{"compound": "manganese carbodiimide", "space_group": "No. 166", "method": "r2SCAN and HSE06", "static dielectric constant": 11.4}
{"compound": "Y₂SbTe", "space_group": "No. 160", "method": "r2SCAN+rVV10", "electronic DOS at the Fermi energy [per eV per atom]": 0.66}
{"compound": "NiPtF6", "space_group": "R-3", "method": "r2SCAN+U", "energy separation between the spin-up and spin-down valence band maxima [eV]": 0.06, "absolute difference between majority- and minority-spin CBM energies [eV]": 0.01}
{"compound": "V₂FePd", "space_group": "No. 123", "method": "r2SCAN", "CIELAB lightness": 82, "a* value": 1, "b* coordinate in CIELAB colour space": -1, "C*": 2}